Calculated properties

r2SCAN+rVV10 run on F2GeO (Pnma) finished: ρ_calc = 4.71 g/cm³, atomisation energy per atom = 4.45 eV atom⁻¹
r2SCAN+rVV10 run on Br5PuSn (P2_1/m) finished: saturation magnetic polarisation Js = 0.26 T
r2SCAN run on SrAgAsO4 (Cmcm), self-trapped electron (remark: no self-trapped carrier was found) finished: E_trap = 0.00 eV
r2SCAN run on Ag3F6Rh (P2_1/c) finished: electric field gradient Vzz at Rh = -0.87 ×10²¹ V/m², ηQ(Rh) = 0.69
r2SCAN+rVV10 with HSE06 band edges run on Cu2MgSSiTe3 (Cm) finished: p-type doping limit above the VBM = -0.13 eV, n-type Fermi-level limit below the conduction band edge = 1.02 eV
PBEsol run on Au5GaP (P4/mmm) finished: incompressibility = 135 GPa
HSE06+BSE run on AlBiO3 (C2/m), -1% biaxial strain in the (001) plane finished: 50th-percentile optical transition energy = 6.415 eV
HSE06 run on ordered Cd0.6Zn0.4S0.4Se0.6 (11-20) surface (R3m), 6.1-Å-thick slab finished: calculated minimum direct energy gap = 2.660 eV